Compound & Space group & Functional & Calculated difference between the direct and fundamental G0W0 band gaps without excitonic effects [eV] \\
\hline
Te2O3F2 & P-1 & G₀W₀@r2SCAN & 0.20 \\